CdHgZn4O6 [P3m1, trigonal] by hybrid DFT (HSE06) → volume of the conventional unit cell (12 atoms) 163.0 Å³, volume per atom 13.59 Å³
ZnSnBi2 [R3m, rhombohedral] by DFT-PBEsol → cell volume V (hexagonal axes) 405.1 Å³, number of atoms in the cell 12
GeZrO4 [Cmmm, orthorhombic] by DFT-PBEsol → unit cell volume (12 atoms) 133.6 Å³
Os2InZn4Ga [R-3m, rhombohedral] by DFT-PBE → volume of the conventional unit cell (hexagonal axes) 366.9 Å³, number of formula units Z 3, volume per atom 15.29 Å³
RbTaSe2 [P-6m2] by SCAN → conventional cell volume (Z = 1) 93.91 Å³, volume per atom 23.48 Å³
Li8O3S [P-42m, tetragonal] by MACE-MPA-0 (machine-learned potential) → unit cell volume 177.9 Å³, number of formula units Z 1
A-type Y2O3 by DFT (r2SCAN) → cell volume (5 atoms) 67.66 Å³
chalcopyrite MgSiP2 by DFT-PBEsol → cell volume 331.4 Å³, number of formula units Z 4
AuCN [P6mm] by r2SCAN+D3(BJ) → cell volume V 49.14 Å³, number of atoms in the cell 3
Ag2AuTlTiS4 [P-42m, tetragonal] by HSE12 → volume of the unit cell 235.2 Å³, number of formula units Z 1
Ti2AlC [R-3m, rhombohedral] by DFT (LDA) → cell volume (hexagonal axes) 160.9 Å³, number of formula units Z 3
KNa2PO3S [Cm, monoclinic] by DFT-PBEsol → volume of the unit cell (16 atoms) 263.0 Å³, volume per atom 16.43 Å³
ordered Zr0.5Hf0.5N [R-3m, rhombohedral] by DFT (r2SCAN) → conventional cell volume (hexagonal axes, 12 atoms) 142.0 Å³, volume per atom 11.84 Å³
KAuS [Cmcm, orthorhombic] by PET-OMAD-S (machine-learned potential) → unit cell volume 323.2 Å³, number of formula units Z 4
RbLi2OCl [P4/mmm] by hybrid DFT (HSE06) → unit cell volume 100.4 Å³, number of atoms in the cell 5
Hf3Sb [Pm-3n, cubic] by AM05 → unit-cell volume (8 atoms) 165.9 Å³